crystal, space group, method, result
Pb4MgS3Se2, No. 107, PET-OMat-S (machine-learned potential), volume of the unit cell (20 atoms) 535.3 Å³
Ga3BP3Bi, No. 38, r²SCAN+D3(BJ), unit-cell volume 320.5 Å³; number of formula units Z 2
Mg4Zn4TeS7, No. 115, DFT (r2SCAN), unit cell volume 354.9 Å³; number of atoms in the cell 16
cubic perovskite KZnF3, -, DFT (r2SCAN), cell volume V 66.35 Å³; number of formula units Z 1
Ti2Ag, No. 139, EAM (force field), conventional cell volume 107.4 Å³; number of atoms in the cell 6; volume per atom 17.90 Å³
K2SnTe3, No. 64, PBE+D3, unit cell volume 1761 Å³; number of formula units Z 8
BaNiN, P42/mmc, r²SCAN+rVV10, volume of the unit cell 109.9 Å³; number of atoms in the cell 6
GaAlSe3, Cmc21, rVV10, conventional cell volume 476.3 Å³; number of atoms in the cell 20; volume per atom 23.82 Å³
Y2TaTe5, No. 2, r²SCAN+rVV10, unit cell volume 2057 Å³; number of formula units Z 8
LiHg2Cl5, No. 1, r²SCAN+rVV10, cell volume (Z = 1) 196.6 Å³
TaGeP, P4/nmm, DFT (PBEsol), volume of the unit cell (6 atoms) 93.59 Å³
MgHgZn2Te4, No. 156, DFT (r2SCAN), cell volume V 252.4 Å³; number of formula units Z 1
Y3O4, No. 63, DFT (r2SCAN), unit cell volume (Z = 4) 387.8 Å³
Ba5Ga5Al, P-6m2, DFT (PBEsol), volume of the conventional unit cell (Z = 1) 330.7 Å³; volume per atom 30.06 Å³
K4NaCl5, No. 166, r²SCAN+rVV10, unit cell volume (hexagonal axes) 849.9 Å³; number of formula units Z 3
Ca4Ta3NbN8, No. 194, DFT (r2SCAN), unit-cell volume 383.7 Å³; number of formula units Z 2; volume per atom 11.99 Å³
chalcopyrite MgSiN2, No. 122, DFT (r2SCAN), unit-cell volume (Z = 4) 168.7 Å³; volume per atom 10.54 Å³
Pa2Re, No. 166, optB86b-vdW, "unit cell volume (hexagonal axes, Z = 3) 188.6 Å³; volume per atom 20.96 Å³"
InAl2P2As, No. 156, PET-OMat-S (machine-learned potential), unit cell volume (6 atoms) 141.0 Å³; volume per atom 23.50 Å³
Al2SbP, No. 115, DFT (PBEsol), cell volume (4 atoms) 98.22 Å³; volume per atom 24.56 Å³
C8H6Br2Cl2CuN4, No. 14, r²SCAN+rVV10, conventional cell volume (Z = 2) 604.9 Å³
Mg3BeSTe3, No. 160, B3LYP, "unit cell volume (hexagonal axes, Z = 3) 685.2 Å³"
CaAuO2, No. 12, PET-OMAD-S (machine-learned potential), volume of the unit cell (Z = 4) 220.1 Å³
cubic antiperovskite Cu3PdN, -, MACE-MPA-0 (machine-learned potential), conventional cell volume 58.11 Å³; number of formula units Z 1